DFT results

Formula & Space group & System & Theory & In solution energy E$_{sol}$ [eV] & Solution energy of In at the solubility limit [eV] & Volume change per In solute atom [Å3] \\
\hline
tantalum molybdenum carbide Ta$_2$Mo$_2$C$_3$ & C2/m & In at infinite dilution & r2SCAN & 2.86 & 2.92 & 4.3 \\